First-principles data

* cubic aluminium arsenide: PET-OMat-S+D3(BJ) (machine-learned potential) unit cell volume (8 atoms) 182.3 Å³
* AlPOSe3 (P1): OFR2 unit cell volume (6 atoms) 140.5 Å³
* ordered HgSn₀.₅Ge₀.₅As₂ (I4̄, tetragonal): r²SCAN unit cell volume 431.7 Å³, number of atoms in the cell 16, volume per atom 26.98 Å³
* Re3Bi2S3 (P-62m): PET-OMAD-S (machine-learned potential) unit cell volume 152.3 Å³, number of atoms in the cell 8
* Sr₂HfRuO₆ (P4/mmm, tetragonal): SevenNet-l3i5 (machine-learned potential) unit cell volume 133.5 Å³, number of formula units Z 1, volume per atom 13.35 Å³
* churchite-type YPO₄·2H₂O: r2SCAN+rVV10 unit cell volume (Z = 4) 455.5 Å³
* NiAs-type chromium monoselenide: HSE06 (remark: not the ground state) unit cell volume 77.06 Å³, number of formula units Z 2, volume per atom 19.26 Å³
* YIn₅N₆ (P2/m, monoclinic): PBEsol unit cell volume 154.4 Å³, number of formula units Z 1
* baria (P6₃mc, hexagonal): rev-vdW-DF2 unit cell volume 203.9 Å³, number of formula units Z 4
* Na₂NiO₂ (P3̄m1, trigonal): PBEsol unit cell volume (Z = 1) 67.87 Å³
* SrCaAgF₅ (P4/nmm, tetragonal): r²SCAN unit cell volume 232.2 Å³, number of atoms in the cell 16
* Na₄Pu₃HfTe₈ (R3̄m, rhombohedral): r2SCAN+rVV10 unit cell volume (hexagonal axes) 1509 Å³, number of formula units Z 3
* ordered Cd₀.₅Zn₀.₅Se₀.₂₅S₀.₇₅ (C2, monoclinic): LDA unit cell volume 353.4 Å³, number of atoms in the cell 16
* BaMg₂AgZn (I4mm, tetragonal): PET-OMat-S (machine-learned potential) unit cell volume (Z = 2) 268.9 Å³
* PbCu₆O₈ (Fm3̄m, cubic): r2SCAN+U unit cell volume (60 atoms) 794.4 Å³, volume per atom 13.24 Å³
* L10 PdAu (P4/mmm): WC unit cell volume (2 atoms) 32.03 Å³
* Sn₅C₂Ge₃ (Cm, monoclinic): r²SCAN unit cell volume 459.3 Å³, number of formula units Z 2
* TiWO₅ (Amm2, orthorhombic): HISS unit cell volume 176.9 Å³, number of atoms in the cell 14
* GdZrH₄ (P4/mmm, tetragonal): r²SCAN unit cell volume (6 atoms) 63.36 Å³
* Nb₅VIrAu (Pmm2, orthorhombic): PET-OMat-S (machine-learned potential) unit cell volume (8 atoms) 137.0 Å³
* Y₅Pd₂Te₂ (Cmce, orthorhombic): r²SCAN unit cell volume 954.7 Å³, number of formula units Z 4
* ZrWGeSi3 (P4mm): r2SCAN+SOC unit cell volume 91.63 Å³, number of formula units Z 1
* Y₅ZrIr₆ (Cmmm, orthorhombic): r²SCAN unit cell volume (24 atoms) 469.9 Å³, volume per atom 19.58 Å³
* krypton (Fm3̄m, cubic): rVV10 unit cell volume 169.0 Å³, number of atoms in the cell 4